DFT results

Compound  Symmetry  Theory  Result
FeNi2Pt  P4/mmm  DFT-r2SCAN  cell volume V 49.04 Å³; number of formula units Z 1
CdPb₂S₂Te  #8  DFT-r2SCAN  cell volume V (12 atoms) 323.8 Å³